Calculated properties

monoclinic Cs4TeSe5 in No. 8
functional: PET-OMAD-S+D3(BJ) (machine-learned potential)
unit cell volume: 660.7 Å³
number of formula units Z: 2
volume per atom: 33.03 Å³